DFT results

| formula | space group | system | functional | remark | result |
|---|---|---|---|---|---|
| layered hexagonal MgMoN2 | - | Al incorporated on the Mg sublattice (Al_Mg) | r2SCAN with HSE06 band edges | further charges may be stable | (0/+1) CTL above the VBM 1.20 eV; (0/+1) CTL below the CBM 0.04 eV |
| LaMg2VN4 | Pmn21 | at 300 K | DFT (r2SCAN) | - | κL along a 9.9 W/m·K; lattice thermal conductivity along the b axis 4.9 W/m·K; lattice thermal conductivity along the c axis 7.2 W/m·K |